DFT results

Cs2MgSe2 (Ibam, #72) by r2SCAN meta-GGA -> total spin moment 0.00 μB per formula unit
AuGeAs (C2, #5) by r²SCAN+rVV10 -> total spin moment 0.00 μB per formula unit
CaMn5Cl12 (C2/m, #12) by r²SCAN+U+rVV10 -> total spin moment 5.00 μB per formula unit
W5TeO18 (P-3, #147) by r²SCAN+U -> total spin moment 0.00 μB per formula unit
MnFe4Pd2Ni (P4/mmm, #123) by r2SCAN meta-GGA (remark: another spin order may be lower) -> total spin moment 16.98 μB per formula unit
NbTcO4 (I4_1md, #109) by r2SCAN meta-GGA -> total spin moment 0.00 μB per formula unit
V3S5Se (P3m1, #156) by r²SCAN+rVV10 (remark: another spin order may be lower) -> total spin moment 2.89 μB per formula unit
SrBiTe2Br (P3m1, #156) by HSE06+D3 -> total spin moment 0.00 μB per formula unit
Ta2MnAu9 (P4/mmm, #123) by LDA (VWN) (remark: another spin order may be lower) -> total spin moment 4.48 μB per formula unit
MnZnGe (P4/nmm, #129) by HSE06 hybrid DFT (remark: not the ground state) -> total spin moment 3.83 μB per formula unit
Cs2Cd6As5 (Imm2, #44) by r2SCAN meta-GGA -> total spin moment 0.00 μB per formula unit
VHI (P6_3/mmc, #194) by BLYP (remark: another spin order may be lower) -> total spin moment 3.0 μB per formula unit
RaLaMn2O5 (Pmc21) by r2SCAN meta-GGA -> total spin moment 0.00 μB per formula unit
YTa2Fe2 (I4/mmm, #139) by r2SCAN meta-GGA -> total spin moment 0.00 μB per formula unit
ZnVF5 (P2_1/c, #14) by r²SCAN+U -> total spin moment 2.00 μB per formula unit
Hg3Te2Cl2 (I2_13, #199) by r²SCAN+D3 -> total spin moment 0.00 μB per formula unit
BaPtH4 (Immm, #71) by r²SCAN+rVV10 -> total spin moment 0.00 μB per formula unit
Ag2HgSiSe4 (Pmn2_1, #31) by r²SCAN+rVV10 -> total spin moment 0.00 μB per formula unit
Rh4Fe (I4/mmm, #139) by GGA-PBEsol (remark: another spin order may be lower) -> total spin moment 2.60 μB per formula unit
MnAl2 (P4/mmm, #123) by r2SCAN meta-GGA (remark: other calculations of this phase find no net moment) -> total spin moment 1.87 μB per formula unit
Y2Fe2O7 (Fd-3m, #227) by r²SCAN+U -> total spin moment 8.00 μB per formula unit
Er2Ni2Al (Immm) by r2SCAN meta-GGA (remark: 4f moments left out) -> total spin moment 0.00 μB per formula unit
Sr9Sn3N2 (P-3m1, #164) by HSE06 hybrid DFT -> total spin moment 0.93 μB per formula unit
Mn6CuAlC2 (P4/mmm, #123) by r2SCAN meta-GGA (remark: another spin order may be lower) -> total spin moment 19.22 μB per formula unit